[r²SCAN with the gap of HSE06, with independent particles] RaZrO3 (space group Pm-3m): highest principal refractive index at 450 nm = 2.13